Simulation summary

1. AlBaGe$_2$In (P3m1, No. 156): PBEsol B$_0$ 51 GPa
2. CoNaO$_6$WY (P2$_1$, No. 4): r2SCAN+U B$_0$ 145 GPa
3. AlGaS$_2$Se (Cc, No. 9): PBEsol B$_0$ 29 GPa
4. AlLiSi$_2$Y$_4$ (I4/mcm, No. 140): PBEsol B$_0$ 64 GPa